compound, symmetry, functional, wire-grid extinction ratio at 365 nm [dB], wire-grid transmittance at 365 nm [%]
HfCoAs, F-43m, "Meep, on r2SCAN with the gap of HSE06", 51.0, 55
Mn2VO5, C2/c, "Meep, on r2SCAN+U with the gap of HSE06", 5.2, 86
Ge3TeSe2, Pnma, "Meep, on r2SCAN+rVV10 with the gap of HSE06", 50.9, 60
NiTa2O6, P42/mnm, "Meep, on r2SCAN with the gap of HSE06", 0.1, 96